Calculated properties

We ran r2SCAN+U on BFeH5NO9P2 (P21/c) and found that its electron effective mass m_n* (density of states) is 28 m0, its conduction-band effective DOS at 300 K is 3.7e+21 per cm³, its energy separation to the next conduction band of the same spin is 0.01 eV, its effective mass of a hole (m*_h) is 5.4 m0, its hole density-of-states effective mass is 6.5 m0 and its effective density of states for holes at T = 300 K is 4.1e+20 per cm³.

When ScInS3 (P21/m) is calculated with r2SCAN+rVV10, the modulus of elasticity in shear is 14.4 GPa, the elastic modulus (E) is 37.6 GPa, the Poisson's coefficient ν is 0.30, the density is 3.47 g/cc, the bulk modulus is 28.1 GPa and the universal anisotropy is 3.8.

We ran DFT-r2SCAN on AlHPuSi (P-6m2) and found that its resistivity × MFP, worst axis is 359 ×10⁻¹⁶ Ω m².

When CeCuSTe (P21/c) is calculated with DFT-r2SCAN, the site-resolved magnetic moment (Ce) is 1.00 μ_B.